Computed values

r²SCAN gives AlWMn₂ (#225) a bulk elastic modulus of 150 GPa. r²SCAN gives Au₄Ir₃NiLa₈ (#166) a colour parameter L* of 77, a CIELAB a* of 13, a CIELAB b* of 15 and a C*ab of 20. r2SCAN+U+rVV10 gives Cs3KCo2Cl8 (P-3m1) a magnetic moment per atom of 0.0 μ_B/atom. r²SCAN gives IrHf₂Si₂ (#12) (P = 6 GPa) a distance from Hf to its farthest first-shell neighbor of 3.403 angstrom and a volume change of -2.852 %.